Simulation summary

Calculations on Mg3Zn2CdS3Se3 (space group Cm) with r2SCAN yield a unit cell volume (24 atoms) of 567.4 Å³.
Calculations on InAl3N3As (space group P3m1) with PBEsol yield a unit cell volume (8 atoms) of 113.6 Å³.
Calculations on ordered Ti$_{0.25}$Zr$_{0.75}$O$_2$ (space group I4/mmm) with PET-MAD-S 1.6+D3(BJ) (machine-learned potential) yield a unit cell volume (24 atoms) of 250.5 Å³.
With MS-B86bl, we obtain for the barium aluminum tin oxide Ba$_3$Al$_2$SnO$_9$ (space group P-3m1) a unit cell volume of 194.6 Å³ and a number of formula units Z of 1.
Calculations on α-germanium monotelluride (space group R3m) with SCAN yield a unit cell volume (hexagonal axes, Z = 3) of 159.4 Å³.
With PBE+D3, we obtain for Sr$_3$Cd intermetallic (space group Fm-3m) a unit cell volume of 645.5 Å³ and a number of atoms in the cell of 16.
Calculations on the lanthanum nickel antimonide LaNiSb (space group F-43m) with PBEsol yield a unit cell volume (12 atoms) of 277.5 Å³.
Calculations on ordered Mg$_{0.125}$Cd$_{0.875}$Te$_2$ (space group P-1) with r2SCAN yield a unit cell volume (24 atoms) of 747.8 Å³ and a volume per atom of 31.16 Å³.
With r2SCAN, we obtain for InSiS$_3$ (space group P-31m) a unit cell volume (10 atoms) of 229.8 Å³.
Calculations on proustite silver thioarsenite with HSE06 yield a unit cell volume (hexagonal axes, 42 atoms) of 952.6 Å³.
With PET-MAD-S 1.6 (machine-learned potential), we obtain for CuPt-ordered In2PAs (space group R3m) a unit cell volume (hexagonal axes) of 324.5 Å³ and a number of formula units Z of 3.
With r2SCAN, we obtain for Li$_3$CoPt$_4$ intermetallic (space group I4/mmm) a unit cell volume (Z = 2) of 211.5 Å³.